According to r2SCAN, N and O on each other's sites in Zn4P6ON12 (I-43m) (charge: 0) has an E_f (close antisite pair) of 0.79 eV.
At the r2SCAN level, As/Mn site exchange in BaMnAsF (P4/nmm) (charge: 0) shows an E_f (close antisite pair) of 6.12 eV.
According to r2SCAN+rVV10, Bi and Sr on each other's sites in Sr6Bi3O2 (I4/mmm) (charge: 0) (remark: ends as another defect, in which an exchanged atom lies far from the site that it was given) has an E_f (close antisite pair) of 3.38 eV.
At the r2SCAN+rVV10 level, C/O site exchange in C6H8CoO4 (C2/c) (charge: 0) (remark: ends as another defect, in which an exchanged atom lies far from the site that it was given) shows an E_f (close antisite pair) of 3.59 eV.
According to r2SCAN, Ge/Pd site exchange in BaPdGe (P213) (charge: 0) has an E_f (close antisite pair) of 1.55 eV.
At the r2SCAN+rVV10 level, Eu/Tl site exchange in TlEuS2 (R-3m) (charge: 0) shows an E_f (close antisite pair) of -0.15 eV.
According to r2SCAN, In and Ni on each other's sites in Ni13In9 (C2/m) (charge: 0) has an E_f (close antisite pair) of 0.77 eV.
According to r2SCAN, Pd/Ta site exchange in TiAl3-type TaPd3 (charge: 0) has an E_f (close antisite pair) of 2.04 eV.